First-principles data

Calculations on AgIF2 [R-3m, no. 166] with r2SCAN+D4 yield a magnetization M of 0.0 μB per atom.

With r²SCAN, we obtain for β-ZrNBr a magnetization M of 0.0 μB per atom.

With r²SCAN, we obtain for PtZnSi [Pnma, no. 62] a magnetization M of 0.0 μB per atom.

With r²SCAN, we obtain for ScMgCd2 [Fm-3m, no. 225] a magnetization M of 0.0 μB per atom.

With r2SCAN+rVV10, we obtain for LiAgSO4 [I-4] a magnetization M of 0.0 μB per atom.

Calculations on Na2PtBr6 [P-31m] with r2SCAN+rVV10 yield a magnetization M of 0.0 μB per atom.

Calculations on CdZn3S4 [P-43m, no. 215] with HSEsol yield a magnetization M of 0.0 μB per atom.

Calculations on Sr(ClO3)2 [Fdd2, no. 43] with r2SCAN+rVV10 yield a magnetization M of 0.0 μB per atom.

Calculations on BaGdLuO4 [Cmcm, no. 63] with r²SCAN yield a magnetization M of 0.0 μB per atom.

With r2SCAN+rVV10, we obtain for Sc4P3 [R-3m, no. 166] a magnetization M of 0.0 μB per atom.

With r²SCAN, we obtain for Zr [P63/mmc, no. 194] a magnetization M of 0.0 μB per atom.

With r²SCAN, we obtain for LuNi [I41/amd, no. 141] a magnetization M of 0.0 μB per atom.

With r²SCAN, we obtain for Li4GeSe4 [Fmm2, no. 42] a magnetization M of 0.0 μB per atom.

Calculations on Sr2Fe(CN)2 [I4/mmm, no. 139] with r²SCAN yield a magnetization M of 0.3 μB per atom.

With r²SCAN, we obtain for LiHg [Fd-3m] a magnetization M of 0.0 μB per atom.

With GGA-PBE, we obtain for α-P3N5 [C2/c, no. 15] a magnetization M of 0.0 μB per atom.

With rev-vdW-DF2, we obtain for SnH4 [C2/c] a magnetization M of 0.0 μB per atom.

With r2SCAN+rVV10, we obtain for In5Sb [C2/m, no. 12] a magnetization M of 0.0 μB per atom.

With r²SCAN, we obtain for SrCd4 [Imma, no. 74] a magnetization M of 0.0 μB per atom.

Calculations on MgVO2(OH)2 [P21212, no. 18] with r2SCAN+D3 yield a magnetization M of 0.1 μB per atom.

Calculations on Cr3O5 [C2/c, no. 15] with r2SCAN+U yield a magnetization M of 1.0 μB per atom.

Calculations on Na3LuTiO5 [P1, no. 1] with HSE yield a magnetization M of 0.0 μB per atom.

With GGA-PBE, we obtain for LiLa2ReO6 [P21/c, no. 14] a magnetization M of 0.0 μB per atom.

Calculations on Mo5RuH5 [P3m1, no. 156] with r²SCAN yield a magnetization M of 0.0 μB per atom.

Calculations on Na2(N3)(OCN) [R3m, no. 160] with r²SCAN yield a magnetization M of 0.0 μB per atom.

Calculations on Y2S3 [Pnma, no. 62] with r²SCAN yield a magnetization M of 0.0 μB per atom.

With r²SCAN, we obtain for Sr2NH2(NH2) [Imm2, no. 44] a magnetization M of 0.0 μB per atom.

With r²SCAN, we obtain for Ti2CrB6 [P6/mmm, no. 191] a magnetization M of 0.2 μB per atom.

Calculations on BaBi4O6Cl2 [I4/mmm, no. 139] with r2SCAN+rVV10 yield a magnetization M of 0.0 μB per atom.

With r2SCAN+rVV10, we obtain for Pb3GeS4 [P213, no. 198] a magnetization M of 0.0 μB per atom.

Calculations on NaLiP2O6 [C2] with HSE yield a magnetization M of 0.0 μB per atom.

Calculations on 3R-NbS2 with r²SCAN (remark: the magnetic order is undecided) yield a magnetization M of 0.3 μB per atom.